First-principles data

Q: What does PET-OMAD-S+D3(BJ) (machine-learned potential) give for ordered In0.75Ga0.25SbSe (#8)?
A: The conventional cell volume is 705.0 Å³ and the number of atoms in the cell is 24.

Task: estimate the SevenNet-l3i5 (machine-learned potential) result for Co1 Fe1 Ga2 (#4).
Answer: conventional cell volume (8 atoms) 104.0 Å³

Q: What does PET-MAD-S 1.6+D3(BJ) (machine-learned potential) give for Au1 Cu1 Ga2 Se3 Te1 (#8)?
A: The conventional cell volume (16 atoms) is 384.1 Å³.

Task: estimate the DFT-PBEsol result for Co1 Hf1 Mo1 Ti1 (#99).
Answer: conventional cell volume 60.78 Å³ and number of formula units Z 1

Q: What does DFT (LDA) give for O2 Sn1 Sr1 (#36)?
A: The conventional cell volume is 258.2 Å³ and the number of formula units Z is 4.

Q: What does DFT (r2SCAN) give for Cu1 Fe2 Ge1 (#164)?
A: The conventional cell volume is 910.1 Å³, the number of formula units Z is 18 and the volume per atom is 12.64 Å³.

Q: What does DFT (r2SCAN) give for MgPtSn (F-43m)?
A: The conventional cell volume is 249.7 Å³, the number of atoms in the cell is 12 and the volume per atom is 20.81 Å³.

Task: estimate the SevenNet-0 (machine-learned potential) result for alpha-Fe.
Answer: conventional cell volume (2 atoms) 23.04 Å³ and volume per atom 11.52 Å³

Q: What does DFT-PBE give for Ge1 N2 O1 Si1 (#8)?
A: The conventional cell volume is 261.5 Å³ and the number of formula units Z is 4.

Q: What does MACE-MPA-0 (machine-learned potential) give for Mn2 Nb1 O6 Ru1 (#146) (remark: not the ground state)?
A: The conventional cell volume (hexagonal axes) is 351.8 Å³, the number of atoms in the cell is 30 and the volume per atom is 11.73 Å³.

Task: estimate the DFT (r2SCAN) result for Nb1 O6 Ru1 Sr2 (#87).
Answer: conventional cell volume 251.2 Å³ and number of formula units Z 2

Q: What does DFT-PBEsol give for Cd1 Li1 Pt1 Sn1 (#216)?
A: The conventional cell volume is 275.6 Å³ and the number of formula units Z is 4.